Simulation summary

Compound	System	Functional	Mean distance from the doped site to its 12 nearest neighbours [Å]	Change in volume per atom [%]
L12 InAg3	point defect Bi_{Ag}, 1/24 substitution	DFT (r2SCAN)	3.099	3.098